InAl2P2As [Imm2, No. 44] was studied in PBEsol, where its lowest optical phonon at the zone centre (negative if imaginary) equals 77.38 cm⁻¹.

TiZnIn2 intermetallic [P4/mmm, No. 123] was studied in WC (remark: doubtful: differences from other cells or methods may come from unequal k-meshes, smearings or other settings), where its elastic constant C44 equals 58.24 GPa.

Within PBEsol, Cs3Bi3S3TeSe2 [Cm] is found to have a shear modulus (Hill average) of 19.08 GPa, a Young's modulus (Hill average) of 48.52 GPa, a highest zone-centre vibration of the computed cell of 215.9 cm⁻¹, an energy of mixing from CsBiSTe and CsBiSSe in the R3m structure of 6.640 meV/atom, a Poisson's ratio (Hill average) of 0.272 and a longitudinal speed of sound in a polycrystal of 3.178 km/s.

Within r²SCAN, without spin-orbit coupling, over all directions, LiSb3O8 [P21/c, No. 14] is found to have a mean electron mass of 0.33 electron masses.

Within r²SCAN, the (010) surface of Y6CrGe2S14 [P1] (ending in S over S and Y) is found to have a mean surface energy of 0.65 J/m² and a mean tensile surface stress averaged over directions of 2.0 N/m.

Within r²SCAN with spin–orbit coupling, p-type carriers in thallium mercury tin telluride (Tl2HgSnTe4) [I-42m, No. 121] (remark: The undoped crystal's own electrons and holes change the coefficient by 10 μV/K or more up to 10¹⁸ per cm³ at 300 K, up to 10¹⁹ at 600 K and up to 10²⁰ at 900 K, and the second set's often at heavier doping and lower temperature too. Those values, of which some even have their sign reversed, hang on the gap, and on giving electrons and holes the same relaxation time. r2SCAN usually makes a gap too narrow. HSE06 gives these bands a gap of 0.38 eV) is found to have a highest power factor over relaxation time (with a coefficient of at least 100 microvolt per K, 300 K) of 3.2 ×10¹⁰ W/(m K² s), a highest power factor over relaxation time (with a coefficient of at least 100 microvolt per K, 600 K) of 7.6 ×10¹⁰ W/(m K² s) and a highest power factor over relaxation time (with a coefficient of at least 100 microvolt per K, 900 K) of 18 ×10¹⁰ W/(m K² s).

Within r²SCAN, Zn2InGa5 intermetallic [Immm, No. 71] is found to have a unscreened plasma energy of free electrons of 7.21 eV, a least unscreened plasma energy over polarisations of 6.60 eV, a lowest plasmon of 13.00 eV, a plasmonic quality −ε1/ε2 at 633 nm of 1.3, a sunlight absorbed by an opaque piece of 16 % and a daylight through a 10 nm film of 8 %.

francium mercury telluride (Fr2Hg3Te2) [C2/m, No. 12] was studied in r²SCAN+rVV10, where its energy of formation equals -0.57 eV per atom.

Within r²SCAN+U, LiCuMgCrO4 [Cm, No. 8] (remark: the magnetic order is undecided) is found to have a net moment of 0.00 μB per atom.

Within HSE06 with spin–orbit coupling, free carriers (electrons) in barium strontium telluride (BaSr5Te6) [C2/m, No. 12] is found to have a Seebeck coefficient at 300 K (doping 1e+18 per cm³) of -481 μV/K, a Seebeck coefficient at 300 K (doping 1e+19 per cm³) of -286 μV/K, a Seebeck coefficient at 300 K (doping 1e+20 per cm³) of -114 μV/K and a Seebeck coefficient at 300 K (doping 1e+21 per cm³) of -23 μV/K.

Within r²SCAN+rVV10, strontium lanthanum phosphide (SrLa5P6) [C2/m, No. 12] is found to have an elastic constant (C44) of 46.5 GPa, an elastic constant (C55) of 46.5 GPa, an elastic constant (C66) of 36.2 GPa, an elastic constant (C15) of -14.4 GPa, an elastic constant (C25) of 14.5 GPa and an elastic constant (C35) of 0.6 GPa.

Within r²SCAN shifted to the HSE06 gap, Rb3BeF5 [I4/mcm] is found to have a refractive index at 589 nm (across c) of 1.43 and a refractive index at 589 nm (along c) of 1.44.

Ni_{In} in strontium indium sulfide [Fddd, No. 70] (32h position, fractional coordinates 0.09, 0, 0.95) was studied in r²SCAN+rVV10 with HSE06 band edges (remark: further charges may be stable), where its zero phonon line (electron capture at charge 0) equals 1.84 eV, its relaxation energy (electron capture at charge 0) equals 0.46 eV, its mean phonon energy (electron capture at charge 0) equals 31 meV, its lower bound on the Huang Rhys factor (electron capture at charge 0) equals 15.1, its classical barrier to nonradiative capture (electron capture at charge 0) equals 1.03 eV and its emission peak if radiative (electron capture at charge 0) equals 1.38 eV.

Within r²SCAN with spin–orbit coupling, barium zirconium titanium nitride (Ba2ZrTiN4) [P4mm, No. 99] (remark: The undoped crystal's own electrons and holes change the coefficient by 10 μV/K or more up to 10¹⁸ per cm³ at 900 K, and the second set's often at heavier doping and lower temperature too. Those values hang on the gap, and on giving electrons and holes the same relaxation time. r2SCAN usually makes a gap too narrow. HSE06 gives these bands a gap of 1.86 eV) is found to have a undoped conductivity over relaxation time (600 K) of 0.00017 ×10¹⁸ per Ω m s and a undoped conductivity over relaxation time (900 K) of 0.012 ×10¹⁸ per Ω m s.

Fr2CuBrCl6 [I4/mmm, No. 139] was studied in r²SCAN+rVV10, where its field gradient Vzz (Br) equals 109 ×10²¹ V/m², its field gradient's asymmetry (Br) equals 0.00, its quadrupole coupling size (Br) equals 810 MHz and its highest NQR line (Br) equals 405 MHz.

SrMg2Zn2Sn2 intermetallic [R-3m, No. 166] was studied in r²SCAN, where its quadrupole coupling size (Mg) equals 0.678 MHz, its highest NQR line (Mg) equals 0.203 MHz, its field gradient Vzz (Zn) equals -1.37 ×10²¹ V/m², its field gradient's asymmetry (Zn) equals 0.00, its quadrupole coupling size (Zn) equals 4.04 MHz and its highest NQR line (Zn) equals 1.21 MHz.

Within r²SCAN, sodium barium osmium oxide (NaBa2OsO6) [Fm-3m, No. 225] is found to have a sizes of spin moments (with spin-orbit coupling, Os) of 0.41 μB and a net spin moment (with spin-orbit coupling) of 0.93 μB per formula unit.

strontium tantalum nitride (SrTa2N4) [P21/c, No. 14] was studied in HSE06, where its energy of formation equals -1.18 eV per atom.

Within r²SCAN+rVV10 with HSE06 band edges, the Im-3m V(100)/Fd-3m ZnGa2O4(100) interface (remark: this method failed a lab check: a barrier's change between two metals on one substrate) is found to have an electron barrier of 0.65 eV and a hole barrier of 3.77 eV.

Within r²SCAN+rVV10, the Fm-3m Ca(100)/P4/nmm LaCuOS(102) interface (remark: this method failed a lab check: work of separation) is found to have a work of separation of 1.23 J/m².

zirconium palladium arsenide (Zr3Pd4As4) [Pm, No. 6] was studied in r²SCAN with spin–orbit coupling (remark: The undoped crystal's own electrons and holes change the coefficient by 10 μV/K or more up to 10²⁰ per cm³ at 300 K, up to 10²¹ at 600 K and up to 10²¹ at 900 K, and the second set's often at heavier doping and lower temperature too. Those values, of which some even have their sign reversed, hang on the overlap, and on giving electrons and holes the same relaxation time. r2SCAN can close a real gap. HSE06 gives these bands no gap), where its undoped conductivity over relaxation time (best conducting, 300 K) equals 27 ×10¹⁸ per Ω m s, its undoped conductivity over relaxation time (best conducting, 600 K) equals 29 ×10¹⁸ per Ω m s, its undoped conductivity over relaxation time (best conducting, 900 K) equals 31 ×10¹⁸ per Ω m s, its undoped conductivity over relaxation time (second, 300 K) equals 25 ×10¹⁸ per Ω m s, its undoped conductivity over relaxation time (second, 600 K) equals 27 ×10¹⁸ per Ω m s and its undoped conductivity over relaxation time (second, 900 K) equals 30 ×10¹⁸ per Ω m s.

CaPtBi intermetallic [Pnma, No. 62] was studied in r²SCAN, where its wavelength (dip in reflectance) equals 480 nm and its reflectance (dip in reflectance) equals 44 %.

Within RPBE, a (105)-oriented surface of Cu3Au4 intermetallic [I4/mmm, No. 139] is found to have a surface energy of 0.75 J/m².

Within r²SCAN with HSE06 band edges, N_{i} in β-silicon nitride is found to have a zero phonon line (hole capture at charge -3) of 3.36 eV and an emission width at 300 K (hole capture at charge -3) of 0.69 eV.

Within r²SCAN with HSE06 band edges, Ge_{Ca} in Ca2Ge7O16 [P-4b2, No. 117] (growth conditions giving the lowest defect formation energy) (remark: further charges may be stable) is found to have a formation energy with Fermi level at valence band top (charge +2) of -2.74 eV, a formation energy with Fermi level at valence band top (charge +1) of -0.60 eV and a formation energy with Fermi level at valence band top (charge 0) of 1.57 eV.

Within r²SCAN+rVV10 and r²SCAN, HfSeS [P3m1, No. 156] is found to have a strongest infrared line of 115 cm-1, a strongest infrared line's intensity of 938 km/mol, a total infrared intensity of 1525 km/mol and a highest polar longitudinal frequency of 316 cm-1.

Ca2In3Sn3 intermetallic [Pmmm, No. 47] was studied in r²SCAN, where its permittivity at 633 nm (ε1) equals -23 and its permittivity at 633 nm (ε2) equals 17.

SrGa2O(BO3)2 [R-3c, No. 167] was studied in Meep, on r²SCAN with the gap of HSE06, where its wire-grid extinction ratio at 193 nm equals 1.3 dB and its wire-grid transmittance at 193 nm equals 88 %.

barium strontium gold arsenide (BaSrAuAs) [F-43m, No. 216] was studied in r²SCAN+rVV10, where its shear modulus equals 25 GPa and its Young's modulus equals 64 GPa.

Within MACE-MPA-0 (machine-learned potential), Sc4Os3Ru3Co2 intermetallic [R-3m, No. 166] (superlattice with a 2 + 2 repeat) is found to have a volume of 16.0 Å³ per atom.

B4PAsSb2 [Pmm2, No. 25] was studied in SevenNet-l3i5 (machine-learned potential) (remark: without LO-TO splitting), where its top optical phonon equals 678 cm⁻¹.

Within r²SCAN, Ru2MnGe [Fm-3m] (remark: metallic, and in good metals electrons carry most of the heat) is found to have an electronic thermal conductivity by Wiedemann Franz at 300 K (PBEsol) of 18 W/(m K), a bulk over shear modulus of 1.86, a longitudinal sound speed of 6.29 km/s, a transverse sound speed of 3.52 km/s, a mean sound speed of 3.92 km/s, a Debye temperature of 492 K and a minimum lattice thermal conductivity of 1.3 W/(m K).